Crystal, Symmetry, Functional, Result
Sr2Ti2P2OF2, "I4/mmm, tetragonal", r2SCAN meta-GGA, volume of the unit cell (Z = 2) 307.2 Å³
K2NaLiTeSe, "I212121, orthorhombic", DFT (PBEsol), volume of the unit cell 699.5 Å³; number of formula units Z 4; volume per atom 29.15 Å³
SrPdO3, "P6322, hexagonal", HSE06 hybrid DFT, volume of the unit cell 151.7 Å³; number of formula units Z 2; volume per atom 15.17 Å³
ZrSiC2, "P3m1, trigonal", DFT (PBE), volume of the unit cell (12 atoms) 161.4 Å³; volume per atom 13.45 Å³